Computed values

* W2C (tungsten semicarbide) (Pbcn): MACE-MPA-0 (machine-learned potential) cell volume V 152.5 Å³, number of atoms in the cell 12